Crystal	Space group	Theory	Plasma frequency [eV]	Rms Fermi velocity [×10⁵ m/s]	Resistivity times mean free path [×10⁻¹⁶ Ω m²]	Lowest plasma frequency [eV]	Highest plasma frequency [eV]	Resistivity times mean free path along best axis [×10⁻¹⁶ Ω m²]
CoMnSe4	P2/m	r²SCAN+rVV10	3.18	4.21	22.1	2.54	3.51	18.0
Ba2Au2In	P4/mbm, No. 127	r2SCAN	3.26	4.23	21.4	3.08	3.60	19.5